## SiO2 (space group I-42d), C on O's site
r2SCAN with HSE06 band edges results
zero-phonon line (ZPL) for hole capture at q = -1: 5.41 eV
Franck–Condon shift for hole capture at charge -1: 1.36 eV
average phonon energy for hole capture in charge state -1: 83 meV
lower bound on the HR factor for hole capture at charge -1: 16.4
classical nonradiative hole-trapping barrier (defect charge -1 before capture): 3.00 eV
photoluminescence peak energy for radiative recombination of a valence-band hole with the defect in charge state -1: 4.05 eV

## K2Cd(SeO3)2 (space group R-3m), terbium substitutional on cadmium (TbCd)
r2SCAN with HSE06 band edges results
zero-phonon line (ZPL) for hole capture at q = -1: 3.89 eV
Franck–Condon shift for hole capture at charge -1: 1.29 eV
average phonon energy for hole capture in charge state -1: 44 meV
lower bound on the HR factor for hole capture at charge -1: 29.0
classical nonradiative hole-trapping barrier (defect charge -1 before capture): 1.32 eV
photoluminescence peak energy for radiative recombination of a valence-band hole with the defect in charge state -1: 2.60 eV